Calculated properties

rhombohedral Pu₄ZrO₁₀ (space group No. 166); r2SCAN+U; magnetic moment 0.00 μB per atom
orthorhombic NaMgN (space group No. 62); r²SCAN; magnetic moment 0.00 μB per atom
SrCuSi (space group P63/mmc); r²SCAN; magnetic moment 0.00 μB per atom
orthorhombic SrEuPt₂Ge₆ (space group No. 38); PBEsol+U+SOC; magnetic moment 0.69 μB per atom
orthorhombic Na₂TiVO₅ (space group No. 36); r2SCAN+U; magnetic moment 0.11 μB per atom
MgHg3S4 (space group P-43m); r2SCAN+rVV10; magnetic moment 0.00 μB per atom
Mn₂AlB₂ MAB phase, -1.2% biaxial strain parallel to (001); TASK; magnetic moment 0.93 μB per atom
monoclinic Ag₂AuF₃ (space group No. 12); r²SCAN; magnetic moment 0.11 μB per atom
trigonal BiGaTeO₆ (space group No. 149); r²SCAN; magnetic moment 0.00 μB per atom
tetragonal SrMnF₄ (space group No. 88); r2SCAN+U; magnetic moment 0.00 μB per atom
trigonal Fe₂Ga₂S₅ (space group No. 164); HSE06 (remark: not the ground state); magnetic moment 0.89 μB per atom
Li4Ni2OF7 (space group Cm); r2SCAN+U; magnetic moment 0.00 μB per atom